Simulation summary

Ni6SnSb [P-6m2], 1 + 1 superlattice by PET-OMat-S (machine-learned potential) → volume per atom 12.9 Å³ per atom